Crystal, Symmetry, Theory, Result
Rb4NaCuO2Se, P4/mmm, r2SCAN+rVV10, volume 28.5 Å³ per atom
CuWNO6, P-1, r2SCAN+rVV10, largest atomic moment 0.66 μB; magnetisation 0.00 T; lead of parallel spins over the best other order -10 meV per magnetic atom